First-principles data

| compound | space group | functional | result |
|---|---|---|---|
| Se2Ta | No. 194 | PBE+D3(BJ) | conventional cell volume (6 atoms) 129.0 Å³; volume per atom 21.50 Å³ |
| CMoN2Nb2 | No. 187 | MACE-MPA-0 (machine-learned potential) | conventional cell volume (6 atoms) 65.19 Å³ |
| calcite-type InBO3 | R-3c | hybrid DFT (HSE06) | conventional cell volume (hexagonal axes, 30 atoms) 314.4 Å³ |
| Ag2PdSn | No. 38 | SG4 | conventional cell volume (Z = 2) 141.8 Å³ |
| C12H4P2Se2 | No. 2 | rVV10 | conventional cell volume (40 atoms) 571.1 Å³; volume per atom 14.28 Å³ |
| O4RbRe | No. 60 | DFT (r2SCAN) | conventional cell volume 480.7 Å³; number of atoms in the cell 24 |
| C9H8ClNO3 | No. 2 | r2SCAN+D3(BJ) | conventional cell volume (44 atoms) 459.5 Å³ |
| CaCdO4Zn2 | No. 38 | PET-OMat-S+D3(BJ) (machine-learned potential) | conventional cell volume 241.3 Å³; number of formula units Z 2 |
| NbNi2Al | P4/mmm | DFT (LDA) | conventional cell volume (4 atoms) 49.38 Å³ |
| CFe3Hg | No. 221 | DFT (PBE) | conventional cell volume 60.57 Å³; number of atoms in the cell 5; volume per atom 12.11 Å³ |
| BaIrTh | No. 63 | r2SCAN+rVV10 | conventional cell volume 411.1 Å³; number of formula units Z 4 |
| CoNiRu2 | No. 10 | SevenNet-l3i5 (machine-learned potential) | conventional cell volume (Z = 1) 50.59 Å³ |
| CNbPTi | No. 160 | PET-OMat-S (machine-learned potential) | conventional cell volume (hexagonal axes, 12 atoms) 160.4 Å³ |
| Ge3La4Se3Y2 | No. 12 | r2SCAN+SOC | conventional cell volume 683.9 Å³; number of atoms in the cell 24; volume per atom 28.50 Å³ |
| LuO3Sc | No. 12 | DFT (PBE) | conventional cell volume 245.2 Å³; number of atoms in the cell 20 |
| Cr3Si5Zr2 | No. 46 | DFT (r2SCAN) | conventional cell volume (40 atoms) 621.2 Å³ |